UIrSi in Pnma was studied in r2SCAN, where its E above hull equals 8 meV atom⁻¹, its E_coh equals 6.60 eV per atom, its Fermi-level density of states equals 0.45 per eV per atom, its bare electronic specific heat coefficient γ equals 3.15 mJ/(mol K²), its mass per unit volume equals 13.84 g cm⁻³ and its formation energy per atom including spin-orbit coupling equals -0.895 eV per atom.

Within r2SCAN, HfPSe in Immm is found to have an E above hull of 48 meV atom⁻¹, an E_coh of 5.33 eV per atom, a Fermi-level density of states of 0.14 per eV per atom, a bare electronic specific heat coefficient γ of 0.99 mJ/(mol K²), a mass per unit volume of 8.45 g cm⁻³ and a formation energy per atom including spin-orbit coupling of -1.236 eV per atom.

Within r2SCAN, PrCu2Ge2 in I4/mmm is found to have an E above hull of 0.0 meV atom⁻¹, a Fermi-level density of states of 0.25 per eV per atom, a bare electronic specific heat coefficient γ of 2.95 mJ/(mol K²) and a mass per unit volume of 7.77 g cm⁻³.

La3Pt4Ge4 in Immm was studied in r2SCAN, where its E above hull equals 28 meV atom⁻¹, its E_coh equals 5.65 eV per atom, its Fermi-level density of states equals 0.60 per eV per atom, its bare electronic specific heat coefficient γ equals 15.5 mJ/(mol K²), its mass per unit volume equals 10.5 g cm⁻³ and its formation energy per atom including spin-orbit coupling equals -1.090 eV per atom.